Simulation summary

Al3Fe4Ta [P4/mmm] by DFT-HSE06 (remark: other calculations of this phase find no net moment) → magnetic moment 7.40 μB per formula unit
MgCs2H4 [I4/mmm] by r²SCAN+rVV10 → total magnetic moment 0.00 μB per formula unit